First-principles data

Bi(HSeO3)(SeO3) (Cc) was studied in r²SCAN+rVV10, where its monolayer thickness excluding van der Waals radii equals 6.07 Å, its interlayer distance in the bulk crystal equals 7.52 Å and its distance of closest approach between atoms of different layers equals 1.71 Å.